crystal	symmetry	theory	result
Zn3Ni12Nb	P4/mmm	DFT-r2SCAN	Ni–Zn nearest-neighbor distance 2.48 Å; shortest Ni–Ni distance 2.49 Å; Nb–Ni nearest-neighbor distance 2.53 Å
Sr6Si2NBr	Fm-3m	r²SCAN+rVV10	Sr–N nearest-neighbor distance 2.48 Å; Sr–Br nearest-neighbor distance 2.90 Å; Sr–Si nearest-neighbor distance 3.81 Å
YScZnGa	F-43m	DFT-r2SCAN	Sc–Zn nearest-neighbor distance 2.99 Å; Y–Ga nearest-neighbor distance 2.99 Å; Y–Zn nearest-neighbor distance 2.99 Å
Ba3Rh2Zn4	C2/m	DFT-r2SCAN	Rh–Zn nearest-neighbor distance 2.47 Å; Ba–Zn nearest-neighbor distance 3.35 Å; Ba–Rh nearest-neighbor distance 3.37 Å
K2BaCu(NO2)6	Fmmm	DFT-r2SCAN	N–O nearest-neighbor distance 1.24 Å; Cu–N nearest-neighbor distance 2.02 Å; Ba–O nearest-neighbor distance 2.84 Å; K–O nearest-neighbor distance 3.10 Å
Cu6GeWS8	P63mc	DFT-r2SCAN	Ge–S nearest-neighbor distance 2.25 Å; W–S nearest-neighbor distance 2.25 Å; Cu–S nearest-neighbor distance 2.28 Å
PbB5O7F3	Cmc21	DFT-r2SCAN	B–O nearest-neighbor distance 1.36 Å; B–F nearest-neighbor distance 1.41 Å; Pb–F nearest-neighbor distance 2.45 Å
Pt4Pd7Mg	P-1	DFT-r2SCAN	Mg–Pd nearest-neighbor distance 2.73 Å; shortest Pd–Pd distance 2.74 Å; Pd–Pt nearest-neighbor distance 2.75 Å
IF3	Pnma	r²SCAN+rVV10	I–F nearest-neighbor distance 1.89 Å
AuCuCs2I6	I4/mmm	r²SCAN+rVV10	Cu–I nearest-neighbor distance 2.48 Å; Au–I nearest-neighbor distance 2.68 Å; Cs–I nearest-neighbor distance 4.09 Å
Pd6CuAu	P4/mmm	DFT-r2SCAN	Pd–Cu nearest-neighbor distance 2.70 Å; shortest Pd–Pd distance 2.70 Å; Pd–Au nearest-neighbor distance 2.76 Å
ordered Ba0.75Sr0.25O	Cmmm	DFT-r2SCAN	Sr–O nearest-neighbor distance 2.66 Å; Ba–O nearest-neighbor distance 2.73 Å
SnSrSi3O9	P-6c2	DFT-r2SCAN	Si–O nearest-neighbor distance 1.61 Å; Sn–O nearest-neighbor distance 2.05 Å; Sr–O nearest-neighbor distance 2.64 Å
TlYP2S6	P21	DFT-r2SCAN	P–S nearest-neighbor distance 1.98 Å; Y–S nearest-neighbor distance 2.84 Å; Tl–S nearest-neighbor distance 3.17 Å
C3H8N4O2S	P21/c	r²SCAN+rVV10	H–N nearest-neighbor distance 1.02 Å; C–H nearest-neighbor distance 1.11 Å; C–O nearest-neighbor distance 1.25 Å; C–N nearest-neighbor distance 1.32 Å; C–S nearest-neighbor distance 1.68 Å
C8H7CoNO5	P-1	r²SCAN+rVV10	H–O nearest-neighbor distance 0.98 Å; N–H nearest-neighbor distance 1.02 Å; H–C nearest-neighbor distance 1.08 Å; C–O nearest-neighbor distance 1.26 Å; shortest C–C distance 1.39 Å; Co–O nearest-neighbor distance 1.99 Å